Q: What does DFT-PBEsol give for CdBeSi2As4 (space group I-4, #82)?
A: The effective mass of electrons is 0.24 m_e.

Q: What does WC give for Ni10SnSb (space group C2/m)?
A: The DOS within ~0.4 eV of EF is 1.393 states/eV per atom.

Q: What does r2SCAN+rVV10 give for Cs2MgS2 (space group Ibam)?
A: The splitting of the top two valence bands is 0.24 eV.

Task: estimate the DFT-r2SCAN result for IrSb2 (space group P21/c).
Answer: mean Bader charge on iridium atoms -0.84 e and mean Bader charge on antimony atoms 0.42 e

Task: estimate the DFT-r2SCAN result for the gadolinium scandium sulfide GdScS3 (space group Pnma, #62) (remark: the magnetic order is undecided).
Answer: max. atomic moment 6.97 μ_B, spontaneous magnetization 0.00 T and ferromagnetic stabilization energy relative to the lowest competing magnetic order 0.0 meV per magnetic atom

Task: estimate the DFT-r2SCAN result for CrNb4CN4 (space group I4mm, #107) (remark: doubtful: it includes the strain energy of another functional's geometry).
Answer: formation energy from the elements -0.98 eV/atom

Task: estimate the DFT-PBEsol result for CaTa2O6 (space group P4/mmm) (remark: without LO-TO splitting).
Answer: ω_max(Γ) 916 cm^-1

Q: What does r2SCAN+rVV10 give for Na2UO4 (space group Pbam)?
A: The shear modulus is 39 GPa and the elastic modulus (E) is 99 GPa.